DFT results

Q: What does PBE give for BeAl3B5 [P-62m]?
A: The density ρ is 2.97 g/cm³, the E_compound − E_competing phases is 79 meV/atom, the crystal binding energy relative to isolated atoms is 5.00 eV atom⁻¹ and the N(EF) is 0.15 per eV per atom.

Task: estimate the r2SCAN result for Gd1 Np1 O4 [P4/mmm, No. 123].
Answer: density ρ 9.88 g/cm³, E_compound − E_competing phases 2 meV/atom and crystal binding energy relative to isolated atoms 6.85 eV atom⁻¹

Task: estimate the r2SCAN+rVV10 result for Cl6 K1 Rb2 Sc1 [Fm-3m, No. 225].
Answer: density ρ 2.52 g/cm³, E_compound − E_competing phases 40 meV/atom and crystal binding energy relative to isolated atoms 3.88 eV atom⁻¹

Q: What does r2SCAN give for CsH2PO4 [P21]?
A: The density ρ is 3.25 g/cm³, the E_compound − E_competing phases is -19 meV/atom and the crystal binding energy relative to isolated atoms is 4.48 eV atom⁻¹.
As measured, CsH2PO4 (monoclinic, P21/m) has a density of 3.2 g/cm³.

Task: estimate the r2SCAN+rVV10 result for ordered SrSe0.25S0.75 [C2/m, No. 12].
Answer: density ρ 3.90 g/cm³, E_compound − E_competing phases 5 meV/atom and crystal binding energy relative to isolated atoms 4.92 eV atom⁻¹

Task: estimate the r2SCAN+rVV10 result for Al1 Ga1 Os1 [P4/nmm, No. 129].
Answer: density ρ 11.48 g/cm³, E_compound − E_competing phases 25 meV/atom and crystal binding energy relative to isolated atoms 5.49 eV atom⁻¹

Q: What does r2SCAN give for O6 Pb1 V2 [C2/m, No. 12]?
A: The density ρ is 4.90 g/cm³, the E_compound − E_competing phases is 14 meV/atom and the crystal binding energy relative to isolated atoms is 5.53 eV atom⁻¹.
As measured, O6 Pb1 V2 (Pnma) has a density of 5.88 g/cm³.

Q: What does PBE give for Hg3Ge [R-3m]?
A: The density ρ is 8.34 g/cm³, the E_compound − E_competing phases is 134 meV/atom, the crystal binding energy relative to isolated atoms is 0.92 eV atom⁻¹ and the N(EF) is 0.39 per eV per atom.

Task: estimate the r2SCAN+U result for Cl6 Cs1 W1 [C2/c, No. 15].
Answer: density ρ 3.68 g/cm³ and E_compound − E_competing phases -9 meV/atom
In the lab, it shows a density of 3.82 g/cm³ (single crystal).

Q: What does r2SCAN give for Ir1 Nb6 Pt1 [Pm-3, No. 200]?
A: The density ρ is 11.42 g/cm³, the E_compound − E_competing phases is -3 meV/atom, the crystal binding energy relative to isolated atoms is 6.90 eV atom⁻¹ and the N(EF) is 0.88 per eV per atom.

Task: estimate the r2SCAN+rVV10 result for Bi2 In1 Te4 Tl1 [R-3m, No. 166].
Answer: density ρ 7.65 g/cm³, E_compound − E_competing phases 36 meV/atom and crystal binding energy relative to isolated atoms 2.83 eV atom⁻¹

Q: What does LDA give for Pt1 Sn1 Zn1 [F-43m, No. 216]?
A: The density ρ is 11.17 g/cm³ and the N(EF) is 0.37 per eV per atom.

Task: estimate the r2SCAN result for La1 Ni1 Pt4 [Cmmm, No. 65].
Answer: density ρ 15.22 g/cm³, crystal binding energy relative to isolated atoms 5.98 eV atom⁻¹ and N(EF) 0.629 per eV per atom

Q: What does r2SCAN give for Ba1 Cu1 Sc1 Se3 [Cmcm, No. 63]?
A: The density ρ is 5.53 g/cm³, the E_compound − E_competing phases is -56 meV/atom and the crystal binding energy relative to isolated atoms is 4.66 eV atom⁻¹.

Task: estimate the PBEsol result for Li1 Pt2 Y1 [Fm-3m, No. 225].
Answer: density ρ 11.60 g/cm³ and N(EF) 0.30 per eV per atom

Task: estimate the r2SCAN+rVV10 result for UAsS [P4/nmm].
Answer: density ρ 9.05 g/cm³, E_compound − E_competing phases -132 meV/atom, crystal binding energy relative to isolated atoms 5.52 eV atom⁻¹ and N(EF) 0.52 per eV per atom
When it is measured, the density is 9.326 g/cm³ (PbFCl type, X-ray diffraction).

Task: estimate the r2SCAN+rVV10 result for Pb2O(CO3) [P212121].
Answer: density ρ 7.69 g/cm³, E_compound − E_competing phases -15 meV/atom and crystal binding energy relative to isolated atoms 5.09 eV atom⁻¹

Q: What does r2SCAN give for Mn2 Ni1 Si6 [Cmmm, No. 65] (nonmagnetic calculation)?
A: The density ρ is 4.94 g/cm³, the crystal binding energy relative to isolated atoms is 4.56 eV atom⁻¹ and the N(EF) is 0.331 per eV per atom.

Q: What does r2SCAN give for B1 Mo1 Zn1 [Cmcm, No. 63]?
A: The density ρ is 8.19 g/cm³, the crystal binding energy relative to isolated atoms is 4.68 eV atom⁻¹ and the N(EF) is 0.365 per eV per atom.

Q: What does r2SCAN give for Cu1 Mn1 O5 P1 [C2/c, No. 15]?
A: The density ρ is 4.38 g/cm³, the E_compound − E_competing phases is 20 meV/atom and the crystal binding energy relative to isolated atoms is 4.99 eV atom⁻¹.

Q: What does r2SCAN give for B2 Cs2 O5 Pb1 [C2, No. 5]?
A: The density ρ is 4.80 g/cm³, the E_compound − E_competing phases is 83 meV/atom and the crystal binding energy relative to isolated atoms is 5.19 eV atom⁻¹.

Q: What does r2SCAN give for Au2 Sc1 [I4/mmm, No. 139]?
A: The density ρ is 13.27 g/cm³, the crystal binding energy relative to isolated atoms is 4.50 eV atom⁻¹ and the N(EF) is 0.34 per eV per atom.

Task: estimate the r2SCAN result for Ag1 Cs2 F6 Li1 [P-3m1, No. 164].
Answer: density ρ 4.60 g/cm³, E_compound − E_competing phases 19 meV/atom and crystal binding energy relative to isolated atoms 3.47 eV atom⁻¹

Task: estimate the r2SCAN+U+rVV10 result for Br6 Tl4 V1 [Im-3m, No. 229].
Answer: density ρ 5.66 g/cm³ and E_compound − E_competing phases 80 meV/atom